Simulation summary

RbNdSe2 (R-3m), holes
functional: r2SCAN with spin–orbit coupling
maximum power factor divided by relaxation time at 300 K: 4.1 ×10¹⁰ W/(m K² s)
maximum power factor divided by relaxation time at 600 K: 12 ×10¹⁰ W/(m K² s)
maximum power factor divided by relaxation time at 900 K: 24 ×10¹⁰ W/(m K² s)

Sr2BiSbO6 (C2/m), n-type conduction
functional: HSE06 with spin–orbit coupling
peak thermoelectric power factor per relaxation time at 300 K for a thermopower magnitude of 100 μV/K or more: 5.4 ×10¹⁰ W/(m K² s)
peak thermoelectric power factor per relaxation time at 600 K for a thermopower magnitude of 100 μV/K or more: 28 ×10¹⁰ W/(m K² s)

CaRh2O4 (Pnma), holes
functional: r2SCAN with spin–orbit coupling
remark: The undoped crystal's own electrons and holes change the coefficient by 10 μV/K or more up to 10¹⁹ per cm³ at 900 K, and the second set's often at heavier doping and lower temperature too. Those values, of which some even have their sign reversed, hang on the gap, and on giving electrons and holes the same relaxation time. r2SCAN usually makes a gap too narrow. HSE06 gives these bands a gap of 2.76 eV; The holes are so heavy that they may hop rather than move in bands, which the calculation assumes
maximum power factor divided by relaxation time at 300 K: 8.0 ×10¹⁰ W/(m K² s)
maximum power factor divided by relaxation time at 600 K: 10 ×10¹⁰ W/(m K² s)
maximum power factor divided by relaxation time at 900 K: 9.0 ×10¹⁰ W/(m K² s)

rocksalt cesium fluoride, n-type conduction
functional: HSE06 with spin–orbit coupling
maximum power factor divided by relaxation time at 300 K: 8.7 ×10¹⁰ W/(m K² s)
maximum power factor divided by relaxation time at 600 K: 30 ×10¹⁰ W/(m K² s)
maximum power factor divided by relaxation time at 900 K: 58 ×10¹⁰ W/(m K² s)